Task: estimate the HSE06 result for LiEuUF8 (I-4).
Answer: calculated smallest direct gap 1.00 eV